Simulation summary

According to r2SCAN, MnNiSe2 (space group P-3m1) has a B_0 of 81 GPa. According to r2SCAN, TaMoZn4 (space group F-43m) has a B_0 of 178 GPa.